Calculated properties

AlW₃V₄ (Pmmm) by DFT-r2SCAN → a* − b* -4.3